DFT results

Task: estimate the r²SCAN result for CuAg4S2 in R-3m, #166.
Answer: width of hyperbolic range 0.00 eV and mean interband ε2 from 800 to 2500 nm 4.3

Task: estimate the r²SCAN+rVV10 result for SrCa3Pd2 in C2/m, #12.
Answer: width of hyperbolic range 0.00 eV and mean interband ε2 from 800 to 2500 nm 35

Q: What does r²SCAN give for Ca2Ir3AgGe4 in P-4m2, #115?
A: The width of hyperbolic range is 0.00 eV and the mean interband ε2 from 800 to 2500 nm is 45.

Task: estimate the r²SCAN result for Mg2PdSn in Pmmn.
Answer: width of hyperbolic range 0.00 eV and mean interband ε2 from 800 to 2500 nm 40

Task: estimate the r²SCAN result for Ca2MgAl2 in Immm.
Answer: width of hyperbolic range 0.00 eV and mean interband ε2 from 800 to 2500 nm 31

Task: estimate the r²SCAN result for La2Rh6Sb in C2/m, #12.
Answer: width of hyperbolic range 0.00 eV and mean interband ε2 from 800 to 2500 nm 50

Q: What does r²SCAN give for TiNi7 in P-6m2, #187?
A: The width of hyperbolic range is 0.00 eV and the mean interband ε2 from 800 to 2500 nm is 55.

Q: What does r²SCAN give for ζ-V4C3?
A: The width of hyperbolic range is 0.00 eV and the mean interband ε2 from 800 to 2500 nm is 51.

Q: What does r²SCAN give for La6Ru2Zn in C2/m, #12?
A: The width of hyperbolic range is 0.00 eV and the mean interband ε2 from 800 to 2500 nm is 45.

Q: What does r²SCAN give for Ba2Pd2Al3 in C2/m, #12?
A: The width of hyperbolic range is 0.00 eV and the mean interband ε2 from 800 to 2500 nm is 28.

Task: estimate the r²SCAN result for Y2Zn2Al in Cmmm, #65.
Answer: width of hyperbolic range 0.00 eV and mean interband ε2 from 800 to 2500 nm 29

Task: estimate the r²SCAN result for Sc5PtCu4 in P4/mmm, #123.
Answer: width of hyperbolic range 0.00 eV and mean interband ε2 from 800 to 2500 nm 19

Q: What does r²SCAN give for CaSc2Ag3 in P4/mmm?
A: The width of hyperbolic range is 0.00 eV and the mean interband ε2 from 800 to 2500 nm is 21.

Task: estimate the r²SCAN result for CoIrGe4 in P4/mmm, #123.
Answer: width of hyperbolic range 0.00 eV and mean interband ε2 from 800 to 2500 nm 41

Q: What does r²SCAN+rVV10 give for Zn2AlTe4 in P-42m, #111?
A: The width of hyperbolic range is 0.00 eV and the mean interband ε2 from 800 to 2500 nm is 4.7.

Q: What does r²SCAN give for TaMo6 in C2/m, #12?
A: The width of hyperbolic range is 0.00 eV and the mean interband ε2 from 800 to 2500 nm is 29.

Q: What does r²SCAN give for Sc3NiRh in P2_1/m, #11?
A: The width of hyperbolic range is 0.00 eV and the mean interband ε2 from 800 to 2500 nm is 39.

Q: What does r²SCAN give for Mg2Cu3Zn in P6_3/mmc, #194?
A: The width of hyperbolic range is 0.00 eV and the mean interband ε2 from 800 to 2500 nm is 57.

Q: What does r²SCAN give for MgRh2Zn6 in C2/m, #12?
A: The width of hyperbolic range is 0.00 eV and the mean interband ε2 from 800 to 2500 nm is 34.

Q: What does r²SCAN give for CuGa2 in I4/mcm, #140?
A: The width of hyperbolic range is 0.00 eV and the mean interband ε2 from 800 to 2500 nm is 33.

Task: estimate the r²SCAN result for Ca3In in P6_3/mmc, #194.
Answer: width of hyperbolic range 0.00 eV and mean interband ε2 from 800 to 2500 nm 30

Q: What does r²SCAN give for Mg2Pd2Al3 in C2/m?
A: The width of hyperbolic range is 0.00 eV and the mean interband ε2 from 800 to 2500 nm is 32.

Task: estimate the r²SCAN result for PdPtIn2 in P4/mmm, #123.
Answer: width of hyperbolic range 0.00 eV and mean interband ε2 from 800 to 2500 nm 8.5

Q: What does r²SCAN give for Y5Pd4In in P4/mmm, #123?
A: The width of hyperbolic range is 0.00 eV and the mean interband ε2 from 800 to 2500 nm is 20.